monoclinic Al3Ga3N5As (No. 8) by PET-OMAD-S (machine-learned potential) -> unit cell volume (Z = 2) 300.3 Å³
Cu3AuAg6 (C2) by PBEsol -> unit cell volume (Z = 2) 304.1 Å³
RuIr3 (Pmmm) by vdW-DF2 -> unit-cell volume 62.24 Å³, number of atoms in the cell 4
tetragonal CoSrN (No. 131) by r2SCAN -> unit cell volume 101.3 Å³, number of formula units Z 2